First-principles data

| Formula | Space group | Method | Remark | Result |
|---|---|---|---|---|
| Nb3Pd | Cmmm | r²SCAN | - | cell volume 136.7 Å³; number of formula units Z 2; volume per atom 17.09 Å³ |
| Fe2P-type Pt2Ge | - | GGA-PBEsol | - | cell volume (9 atoms) 136.9 Å³ |
| Ti6Cr6Ge3SiSb2 | P-6 | r²SCAN | - | cell volume 286.0 Å³; number of formula units Z 1; volume per atom 15.89 Å³ |
| GdTbCu2O2Te2 | P4mm | r²SCAN | - | cell volume (Z = 1) 150.6 Å³; volume per atom 18.82 Å³ |
| Zn2WO5 | P-1 | r²SCAN | - | cell volume (Z = 2) 206.2 Å³ |
| Ni5Si3 | P63/mcm | r²SCAN | - | cell volume (Z = 2) 177.9 Å³ |
| V2MnRu | P4/mmm | vdW-DF-cx | - | cell volume (Z = 1) 49.68 Å³; volume per atom 12.42 Å³ |
| Sc2Ir | I4/mmm | r2SCAN+D3(BJ)+SOC | - | cell volume 118.2 Å³; number of formula units Z 2; volume per atom 19.70 Å³ |
| Mg6CdAl | P4/mmm | HSEsol | - | cell volume 168.2 Å³; number of atoms in the cell 8 |
| Y2Ni2Zn | Immm | HSE | - | cell volume (10 atoms) 184.8 Å³ |
| Zr8Ge7MoO32 | I-4 | r²SCAN | - | cell volume 1015 Å³; number of formula units Z 2 |
| Hf2VN3 | P-3m1 | r²SCAN | doubtful | cell volume (Z = 1) 64.13 Å³ |